[PBEsol] NiAs-type SnIr, +1.6% (0001) biaxial strain: ab-plane electron-phonon resistivity at 300 K = 8.345 μΩ-cm, phonon-limited resistivity along the c axis at 300 K = 17.27 μΩ-cm, λ_e-ph = 0.314, conduction-electron mean free path at 300 K = 11.49 nm